First-principles data

Q: What does r²SCAN give for tetragonal Ca2PdPt3Sb4 (P-4m2, no. 115)?
A: The E above hull is 72 meV per atom, the E_coh is 4.33 eV per atom, the DOS at E_F is 0.43 per eV per atom, the band-structure Sommerfeld coefficient γ_band is 10.1 mJ/(mol K²), the volumetric mass density is 9.22 g/cm^3 and the energy of formation including the spin-orbit interaction is -0.755 eV per atom.

Task: estimate the r²SCAN result for HfCoP (Pnma).
Answer: E above hull 0.0 meV per atom, E_coh 5.92 eV per atom, DOS at E_F 0.10 per eV per atom, band-structure Sommerfeld coefficient γ_band 0.75 mJ/(mol K²), volumetric mass density 11.1 g/cm^3 and energy of formation including the spin-orbit interaction -1.098 eV per atom